Calculated properties

TlMnCrF6 in F-43m by DFT-PBE => volume of the unit cell 549.7 Å³, number of formula units Z 4
NaWO3 in Pm-3m by DFT-r2SCAN => volume of the unit cell 58.25 Å³, number of formula units Z 1, volume per atom 11.65 Å³
HfNi₆Sb in #123 by N12 => volume of the unit cell 99.22 Å³, number of atoms in the cell 8
AlB2-type TaB₂ by rev-vdW-DF2 => volume of the unit cell 27.34 Å³, number of formula units Z 1